| Crystal | Space group | Functional | O c-axis RMS displacement at 298 K [Å] | Root-mean-square displacement of oxygen perpendicular to the c axis at 298 K [Å] |
|---|---|---|---|---|
| trigonal ZnPtSbO₆ | P-31c, trigonal | r2SCAN meta-GGA | 0.081 | 0.076 |